1. LiReO2F4 (space group P-421m): r2SCAN and r2SCAN+rVV10 (remark: has imaginary modes) static dielectric constant ε_0 5.9
2. MgSn3Zn2O6 (space group Cm), neutral antisite magnesium on the zinc sublattice (site 1 of 2), 24-atom supercell, referenced to the pure elements: SG4 (remark: doubtful: it includes the strain energy of another functional's geometry) formation energy -2.16 eV
3. C6H6S6 (space group P21/c), at 6 GPa: r2SCAN+D3(BJ) computed E_g 2.27 eV
4. BiSc2F3 (space group I4mm): r2SCAN+rVV10 average volume per atom 19.8 Å³ per atom
5. Ba5Bi2O9(O2) (space group C2): r2SCAN shifted to the HSE06 gap real part of the refractive index for E ∥ b at 589 nm 2.01, refractive index at 589 nm in a direction 8° from the a axis 2.03, refractive index (589 nm, nearly ⊥ ab plane) 2.06
6. Sc2TaB6 (space group P6/mmm): r2SCAN+rVV10 ΔH_f -0.98 eV/atom
7. Sr3SeS2 (space group Immm): r2SCAN+rVV10 modulus of rigidity (G) 34.2 GPa, modulus of elasticity 83.9 GPa, Poisson ratio 0.23, volumetric mass density 3.97 g/cc, bulk modulus (K) 51.5 GPa, universal anisotropy 0.60
8. zinc blende ZnS (space group F-43m), chlorine–sodium defect pair (Cl_S–Na_Zn): r2SCAN association energy ((Cl_S-Na_Zn)^0 formed from Cl_S^+ + Na_Zn^-, isolated defects minus complex) 0.90 eV
9. RbBe2P3O10 (space group C2/c), Cl on O's site, site 8f at 0.17 0.07 0.86, in the growth that favours it most: r2SCAN with HSE06 band edges E_f(q = +1, E_F = E_VBM) -1.80 eV, E_f(q = 0, E_F = E_VBM) 3.21 eV, E_f(q = -1, E_F = E_VBM) 7.60 eV
10. VRu3 (space group Pm-3m): WC computed E_g 0.00 eV
11. TiTaW2Mo4 (space group R-3m): HSE06 DOS within ~0.2 eV of E_F 0.546 states/eV per atom
12. KNpVCl6 (space group P-31c): r2SCAN+U+rVV10 magnetization M 0.00 μ_B/atom
13. In2Al2NAs3 (space group Pmm2), -2% uniaxial strain along [001]: GFN1-xTB (tight binding) (remark: doubtful: it relaxed to a cell whose proportions differ from the given one's by over 8%) elastic strain energy -13.81 meV/atom, axial stress under uniaxial loading (tensile positive) -0.099 GPa
14. C24H26N4O14Zn (space group P-1): r2SCAN+rVV10 EFG tensor eigenvalue V_zz for Zn 4.31 ×10²¹ V/m², quadrupole asymmetry parameter for zinc 0.40, magnitude of e²qQ/h at the Zn site 12.7 MHz, max. NQR freq. (Zn) 3.70 MHz
15. La7As5P (space group Cmcm): r2SCAN+rVV10 magnetization 0.026 T, spin polarization at the Fermi level 7 %
16. Mg2Ir6B (space group Fm-3m): r2SCAN modulus of rigidity (G) 109 GPa, modulus of elasticity 286 GPa, Poisson ratio 0.31, volumetric mass density 16 g/cc, bulk modulus (K) 253 GPa, universal anisotropy 0.03
17. L21 Co2VSn: r2SCAN Sn 5p electron count per atom (filled states) 3.2, Sn 5p-band center vs. E_F (occupied states) -4.49 eV
18. Zn4O3S (space group I-42m): r2SCAN (remark: signs depend on the cell's orientation) d14 coefficient for second-harmonic generation 14.8 pm/V
19. K2AuBi (space group Cmcm): r2SCAN+rVV10 second-order elastic constant C11 37.7 GPa, second-order elastic constant C12 11.9 GPa, second-order elastic constant C13 4.8 GPa, second-order elastic constant C22 39.8 GPa, second-order elastic constant C23 20.5 GPa, second-order elastic constant C33 26.0 GPa
20. CeRuAl (space group Pnma): r2SCAN Al 3p electron count per atom (filled states) 1.8, Al 3p-band center vs. E_F (occupied states) -2.66 eV
21. LaRh2GeSb (space group P4/nmm): r2SCAN Ge 4s electron count per atom (filled states) 1.3, Ge 4s-band center vs. E_F (occupied states) -8.94 eV, Ge 4p electron count per atom (filled states) 2.7, Ge 4p-band center vs. E_F (occupied states) -3.14 eV, Sb 5s electron count per atom (filled states) 1.5, Sb 5s-band center vs. E_F (occupied states) -10.24 eV
22. Sr2P (space group P-3m1): r2SCAN+rVV10 cohesive energy E_c 3.48 eV/atom, volumetric mass density 2.68 g/cc
23. Zr3InN (space group C2/m): r2SCAN C_abs/V of a small sphere in water (400–700 nm) 14 μm²/μm³, C_abs/V of a small sphere in water (700–1350 nm) 4.9 μm²/μm³
24. Mg3RhIn (space group Cmcm): r2SCAN width of the hyperbolic region 0.00 eV, mean imaginary part of the interband dielectric function from 800 to 2500 nm 38
25. C10H18Cl3EuN2O5 (space group P-1): r2SCAN+rVV10 mean Bader charge on nitrogen atoms -1.34 e, mean Bader charge on hydrogen atoms 0.39 e, mean Bader charge on europium atoms 2.16 e, mean Bader charge on carbon atoms 0.20 e, mean Bader charge on oxygen atoms -1.26 e, mean Bader charge on chlorine atoms -0.74 e
26. GdVB4 (space group Pbam): r2SCAN average Bader volume of Gd 14.3 Å^3, average Bader volume of V 9.2 Å^3, average Bader volume of B 9.4 Å^3
27. Ti3MoAl2 (space group Cmmm): EAM (force field) G_VRH 28.29 GPa, polycrystalline Young's modulus (Hill) 77.60 GPa, ν_H 0.371, polycrystalline longitudinal elastic wave velocity v_l 5.461 km s⁻¹, v_t (polycrystal) 2.469 km s⁻¹, elastic-constant Debye temperature T_D 319.2 K
28. TlCu2TaS4 (space group Ama2): r2SCAN magnetization M 0.00 μ_B/atom
29. Na5Pr4Si4O16F (space group I-4), oxygen-site vacancy, on the 8g position, fractional coordinates 0.2, 0.77, 0.05: DD-RSH-CAM (remark: further charges may be stable; 4f levels left out) (2+/0) level relative to the valence band maximum 5.26 eV, (2+/0) level's depth below the conduction band minimum 3.08 eV
30. Rb2UO4 (space group I4/mmm), at 600 K: r2SCAN force from third-order IFCs as % of that from second-order IFCs at classical thermal displacements 24, four-phonon scattering as a percentage of all scattering of heat-carrying phonons 24, percentage contribution of tunneling to thermal conductivity 16
31. CoPTe (space group P213): r2SCAN volumetric mass density 7.27 g/cc, formation energy with respect to competing phases 106 meV/atom, cohesive energy E_c 3.70 eV/atom
32. BaAg6Ge2 (space group P4/mmm): r2SCAN orbital-resolved DOS at E_F for Ba 5d (eV⁻¹ per Ba atom) 0.36, orbital-resolved DOS at E_F for Ag 4d (eV⁻¹ per Ag atom) 0.051, orbital-resolved DOS at E_F for Ge 4s (eV⁻¹ per Ge atom) 0.064, orbital-resolved DOS at E_F for Ge 4p (eV⁻¹ per Ge atom) 0.47